{"compound": "Rb2PbThSe4", "space_group": "P2/m", "method": "r2SCAN+rVV10", "shortest Th–Se bond length [Å]": 2.89, "shortest Pb–Se bond length [Å]": 3.08, "shortest Rb–Se bond length [Å]": 3.37}
{"compound": "PbGaNpO5", "space_group": "C2/c", "method": "DFT-r2SCAN", "shortest Ga–O bond length [Å]": 1.84, "shortest Np–O bond length [Å]": 2.06, "shortest Pb–O bond length [Å]": 2.37}
{"compound": "BaCu2(PO4)2·H2O", "space_group": "P212121", "method": "r2SCAN+U", "shortest H–O bond length [Å]": 0.98, "shortest P–O bond length [Å]": 1.51, "shortest Cu–O bond length [Å]": 1.91, "shortest Ba–O bond length [Å]": 2.72}
{"compound": "Ra3InS4Cl", "space_group": "I4/mcm", "method": "r2SCAN+rVV10", "shortest In–S bond length [Å]": 2.45, "shortest Ra–S bond length [Å]": 3.11, "shortest Ra–Cl bond length [Å]": 3.24}
{"compound": "Zr8Co3Zn", "space_group": "C222", "method": "DFT-r2SCAN", "shortest Zr–Co bond length [Å]": 2.64, "shortest Co–Zn bond length [Å]": 2.71, "shortest Zr–Zn bond length [Å]": 2.79}
{"compound": "NbOF3", "space_group": "P-1", "method": "r2SCAN+rVV10", "shortest Nb–O bond length [Å]": 1.80, "shortest Nb–F bond length [Å]": 1.85}
{"compound": "ScHf3Zr3", "space_group": "P63/m", "method": "DFT-r2SCAN", "distance between nearest hafnium atoms [Å]": 3.13, "shortest Hf–Zr bond length [Å]": 3.14, "shortest Sc–Zr bond length [Å]": 3.17}
{"compound": "YGaBr", "space_group": "P-3m1", "method": "r2SCAN+rVV10", "distance between nearest gallium atoms [Å]": 2.45, "shortest Y–Ga bond length [Å]": 2.91, "shortest Y–Br bond length [Å]": 2.94}
{"compound": "Tl2WOCl5", "space_group": "I4mm", "method": "r2SCAN+U+rVV10", "shortest W–O bond length [Å]": 1.71, "shortest W–Cl bond length [Å]": 2.40, "shortest Tl–Cl bond length [Å]": 3.36}
{"compound": "Zr2Ir2Sn", "space_group": "P4/mbm", "method": "DFT-r2SCAN", "shortest Zr–Ir bond length [Å]": 2.75, "shortest Ir–Sn bond length [Å]": 3.02}
{"compound": "Tl3InNp2S6", "space_group": "C2/m", "method": "r2SCAN+rVV10", "shortest In–S bond length [Å]": 2.66, "shortest Np–S bond length [Å]": 2.80, "shortest Tl–S bond length [Å]": 3.19}
{"compound": "BaGaAlH2", "space_group": "P3m1", "method": "DFT-r2SCAN", "shortest Ga–H bond length [Å]": 1.67, "shortest Al–H bond length [Å]": 1.69, "shortest Ba–H bond length [Å]": 2.71}
{"compound": "NaCu2PaCl8", "space_group": "P-1", "method": "r2SCAN+rVV10", "shortest Cu–Cl bond length [Å]": 2.24, "shortest Pa–Cl bond length [Å]": 2.55, "shortest Na–Cl bond length [Å]": 2.66}
{"compound": "CuTi3Sn2(PO4)6", "space_group": "P1", "method": "r2SCAN+U", "shortest P–O bond length [Å]": 1.50, "shortest Ti–O bond length [Å]": 1.84, "shortest Cu–O bond length [Å]": 1.90, "shortest Sn–O bond length [Å]": 2.13}
{"compound": "AgSb2TeS3", "space_group": "R-3m", "method": "r2SCAN+rVV10", "shortest Ag–S bond length [Å]": 2.45, "shortest Sb–S bond length [Å]": 2.69, "shortest Ag–Te bond length [Å]": 2.96}
{"compound": "ScMgCu4Sn2", "space_group": "P4/mmm", "method": "DFT-r2SCAN", "shortest Cu–Sn bond length [Å]": 2.72, "shortest Mg–Cu bond length [Å]": 2.72, "shortest Sc–Cu bond length [Å]": 2.79}